DFT results

| Formula | Symmetry | lab value | Method | Remark | Bulk modulus K [GPa] |
|---|---|---|---|---|---|
| Rb3CrF7 | P4/mbm | - | r2SCAN+U | - | 30 |
| B2 NiTi | Pm-3m | bulk modulus = 140 GPa (B2) | DFT (PBE) | - | 160 |
| C14H9Cu2N5S2 | P21 | - | r2SCAN+rVV10 | - | 23 |
| Sc3MgPd4 | R-3m | - | r2SCAN meta-GGA | - | 115 |
| Gd2Ge2O7 | P41212 | - | r2SCAN meta-GGA | - | 142 |
| CoGdGe | P4/nmm | - | r2SCAN meta-GGA | - | 82 |
| Ir7La2 | R-3m | - | r2SCAN meta-GGA | - | 211 |
| MoMnLiO4F | C2/c | - | r2SCAN meta-GGA | - | 69 |
| Ru5Ta2TiB2 | P4/mbm | - | r2SCAN meta-GGA | - | 291 |
| ScCu2Zn4 | I4/mmm | - | r2SCAN meta-GGA | - | 112 |
| PuO6S | C2/m | - | r2SCAN+rVV10 | - | 30 |
| BaGdZn2Ge2 | P63/mmc | - | r2SCAN meta-GGA | - | 63 |
| MoCo2Ni | I-4m2 | - | SevenNet-l3i5 (machine-learned potential) | - | 274 |
| Ag3TeBr | P213 | - | r2SCAN+rVV10 | - | 39 |
| Ti2Mn2BaO7 | Imm2 | - | r2SCAN+U | - | 106 |
| SrBa3N2F2 | R3m | - | r2SCAN meta-GGA | - | 54 |
| Mg2Sr4Ba3 | C2/m | - | r2SCAN meta-GGA | - | 12 |
| ordered MgS0.2Se0.8 | Immm | - | PET-OMat-S (machine-learned potential) | - | 63 |
| UCs2S4 | I4/mmm | - | r2SCAN+rVV10 | - | 33 |
| NiCuF4 | P21/c | - | r2SCAN+U | - | 114 |
| In2NiIr2Hf3Mg | Amm2 | - | SevenNet-0 (machine-learned potential) | doubtful: it relaxed to a cell whose proportions differ from the given one's by over 8% | 112 |
| 2H-GaP | - | GaP (F-43m): bulk modulus = 89.3 GPa | MACE-MPA-0+D3(BJ) (machine-learned potential) | - | 85 |
| AuRbI3 | C2/m | - | r2SCAN+rVV10 | - | 15 |
| WTi2SiC4 | P3m1 | - | PET-OMat-S (machine-learned potential) | - | 180 |